First-principles data

Task: estimate the SevenNet-0 (machine-learned potential) result for Ni₄GeSi₃ (Pm).
Answer: unit cell volume 100.5 Å³ and number of formula units Z 1

Task: estimate the revPBE+D3 result for CoPt3 (Pm-3m).
Answer: unit cell volume 56.00 Å³ and number of atoms in the cell 4

Q: What does r2SCAN give for Si₅C₃Ge₂ (I-4m2)?
A: The unit cell volume (Z = 2) is 278.6 Å³.

Q: What does WC give for HgInGaTe4 (I-4)?
A: The unit cell volume (Z = 2) is 459.5 Å³.

Q: What does r2SCAN give for KY₄Ge₅ (Cmcm)?
A: The unit cell volume is 969.2 Å³, the number of formula units Z is 4 and the volume per atom is 24.23 Å³.

Task: estimate the PBEsol result for Zn5S3Te2 (C2).
Answer: unit cell volume 446.7 Å³, number of formula units Z 2 and volume per atom 22.34 Å³

Task: estimate the r2SCAN result for Ag4Zn5Al (P4/mmm).
Answer: unit cell volume 155.4 Å³ and number of formula units Z 1

Task: estimate the r2SCAN+rVV10 result for La₃TaSb₅ (P6₃/mcm).
Answer: unit cell volume (18 atoms) 496.6 Å³

Task: estimate the HSE06 result for CsInWO4BrCl (Cmce).
Answer: unit cell volume 1750 Å³, number of atoms in the cell 72 and volume per atom 24.31 Å³

Task: estimate the vdW-DF2 result for BaAl₂S₄ (barium thioaluminate) (I422).
Answer: unit cell volume (14 atoms) 381.9 Å³

Q: What does r2SCAN give for IrPt₂ (P-3m1)?
A: The unit cell volume is 44.76 Å³ and the number of atoms in the cell is 3.

Q: What does PBE give for BaIr₂B₂ (I4/mmm)?
A: The unit cell volume is 179.3 Å³ and the number of atoms in the cell is 10.

Task: estimate the PET-MAD-S 1.6 (machine-learned potential) result for Cd₂Sn₂BiAs₃ (C2).
Answer: unit cell volume (16 atoms) 487.6 Å³

Task: estimate the r2SCAN result for Ta₅N₆ (P6₃/mcm).
Answer: unit cell volume 242.7 Å³, number of formula units Z 2 and volume per atom 11.03 Å³

Q: What does r2SCAN give for V₃PtB₄ (Pmmm)?
A: The unit cell volume is 75.20 Å³, the number of formula units Z is 1 and the volume per atom is 9.400 Å³.

Q: What does r2SCAN give for CoSbAs (Pmn21)?
A: The unit cell volume (6 atoms) is 106.2 Å³.